[optB86b-vdW] Sb2S (space group Pmmn): net magnetic moment = 0.00 μB/formula unit
[r2SCAN0] C15 HfZn2 (space group Fd-3m): net moment per formula unit = 1.25 μB
[r2SCAN meta-GGA] orthorhombic disodium tetrafluoroberyllate (space group Fddd): M_tot = 0.00 μB per formula unit
[optB86b-vdW] NaCuSe (space group P4/nmm): magnetic moment per formula unit = 0.00 μB
[r2SCAN meta-GGA] tetragonal Mn₃Co₄Al (space group P4/mmm): net moment = 12.04 μB/formula unit
[r2SCAN meta-GGA] orthorhombic LuNbCo₂Ge₄ (space group Immm): net magnetic moment = 0.00 μB/formula unit
[r2SCAN meta-GGA] NiPt2Ag (space group R-3m): total spin moment = 0.00 μB/formula unit
[r2SCAN meta-GGA] orthorhombic NbSbO₄ (space group Pnna): total spin moment = 0.00 μB/formula unit
[DFT (PBEsol)] Fe5Co6Pt2Ni (space group P4mm) (remark: another spin order may be lower): net magnetic moment = 25.13 μB/formula unit
[r2SCAN meta-GGA] monoclinic gadolinium disulfide (space group P2₁/c) (remark: other calculations of this phase find no net moment): magnetic moment per formula unit = 7.00 μB
[r2SCAN+rVV10] tetragonal Mg₂ThTe₄ (space group I422): magnetic moment per formula unit = 0.00 μB
[r2SCAN+rVV10] Rh3TlPbS2 (space group R-3m): net moment per formula unit = 0.00 μB